DFT results

* Bi2Se3 (space group R-3m): PET-OMAD-S (machine-learned potential) volume of the unit cell (hexagonal axes) 399.5 Å³, number of formula units Z 3